r²SCAN gives Rh₁₀GeAs₄ in R3̄m a Vzz(Ge) of 0.76 ×10²¹ V/m², an EFG asymmetry (Ge) of 0.00, a Ge NQCC (absolute value) of 3.59 MHz and a position of the highest-frequency peak in the germanium NQR spectrum of 0.598 MHz. r²SCAN gives Ga₆Mn in P2₁/m a net magnetization of 0.00 μ_B/atom. r²SCAN+rVV10 gives RuLa₆I₁₀ in P1̄ a formation energy per atom of -1.52 eV/atom. DFT-LDA predicts that HfVSe3Te in Pm (spins alternating (001) planes) (remark: doubtful: it includes the strain energy of another functional's geometry) has an energy difference E − EFM (reference initialized as FM) of 5.85 meV per V atom. PET-OMat-S (machine-learned potential) predicts that Al₄Fe₅Si in P4/mmm ((110) in-plane biaxial strain of -1.5%) (remark: without LO-TO splitting) has a top zone-centre optical mode of 385 cm⁻¹. r²SCAN gives Sr2Zn7F18 in P-1 a density-of-states mass of conduction electrons of 0.49 mₑ, a CB effective density of states at 300 K of 8.7e+18 cm⁻³, an energy separation to the next conduction band of 2.79 eV, an effective hole mass of 9.4 mₑ, a mdh* of 17 mₑ and a hole effective density of states (Nv) at 300 K of 1.8e+21 cm⁻³. r²SCAN predicts that GaAuV₂ in P4/mmm has a 4p-projected electron count per Ga site in the occupied bands of 2.7 and an EF-referenced center of mass of the occupied Ga 4p partial DOS of -3.50 eV. HSE gives RuNdAsO in P4/nmm a σ/τ (undoped, 300 K) of 150 ×10¹⁸ per Ω m s, a σ/τ (undoped, 600 K) of 150 ×10¹⁸ per Ω m s and a σ/τ (undoped, 900 K) of 150 ×10¹⁸ per Ω m s. DFT-LDA predicts that Al₂Ga₂PAs₃ in P3m1 has a calculated band-gap energy of 0.94 eV. PET-MAD-S 1.6 (machine-learned potential) gives Cu₃FrS₂ in P3̄m1 (remark: doubtful: it relaxed to a cell whose proportions differ from the given one's by over 8%; without LO-TO splitting) a top zone-centre optical mode of 400 cm⁻¹. HSE predicts that the sulfur–silicon complex (S_As–Si_As) in cubic gallium arsenide has a total magnetic moment in charge state 0 of 0 μB. HSE predicts that the (100) surface of sodium iron carbonophosphate in P2₁/m (terminated by O over O and NaFeO₂, from the bulk band edges) has a surface electron affinity of 1.20 eV.